Simulation summary

When Na2MgBr4 in Cmmm is calculated with HSE, the calculated least direct gap is 5.48 eV, the calculated band gap with spin-orbit coupling is 5.33 eV and the calculated least direct gap with spin-orbit coupling is 5.33 eV.